Computed values

## Bi2Ge3O9 (P6_3/m, #176)
r2SCAN+D3(BJ) results
unit cell volume: 412.9 Å³
number of atoms in the cell: 28

## KCO3 (R-3c, #167)
SevenNet-0 (machine-learned potential) results
volume of the unit cell (hexagonal axes): 548.1 Å³
number of atoms in the cell: 30

## Rh4Ni (I4/m, #87)
GGA-PBEsol results
unit cell volume: 129.4 Å³
number of formula units Z: 2

## Cu3SbTe4 (I-42m)
r2SCAN+rVV10 results
cell volume V: 439.0 Å³
number of formula units Z: 2